## Bi6ZnO8(SO4)2 (space group C2), (001) surface, ending in half a plane of O over O, from the bulk band edges
r2SCAN results
CBM depth below vacuum: 3.70 eV